amorphous Si55N22O6H17 (at.%, ρ = 2.617 g/cm³) by r2SCAN with HSE06's shift (remark: a learned potential made the glass; this method failed a lab check: refractive index) -> n at 633 nm 2.917
amorphous (ZnO)0.732(Ga2O3)0.093(HfO2)0.175 by r2SCAN with HSE06's shift (remark: a learned potential made the glass) -> n at 633 nm 1.988
amorphous (SnO2)0.56(ZnO)0.23(SiO2)0.21 by r2SCAN with HSE06's shift (remark: a learned potential made the glass) -> n at 633 nm 1.931
amorphous (In2O3)0.231(SnO2)0.392(Al2O3)0.168(MgO)0.21 by r2SCAN with HSE06's shift (remark: a learned potential made the glass) -> n at 633 nm 1.948